First-principles data

Task: estimate the r2SCAN meta-GGA result for Sc2HfSe4 (Cmmm).
Answer: computed band gap 0.00 eV

Q: What does r2SCAN meta-GGA give for rhombohedral Hf3Zr3PtNi (R3)?
A: The computed band gap is 0.00 eV.

Q: What does HSE06 hybrid DFT give for cubic CsGaCl3 (Fm-3m)?
A: The computed band gap is 2.32 eV.

Task: estimate the HSE06 hybrid DFT result for a (010) slab of monoclinic CsRbHOCl (Cm) (10.8 Å film).
Answer: computed band gap 3.29 eV